First-principles data

B4NP2As (Pm, #6) | PBEsol (remark: doubtful: the result may have an error that comes from the set-up or the analysis) | average distance from the B site to its first coordination shell 1.864 angstrom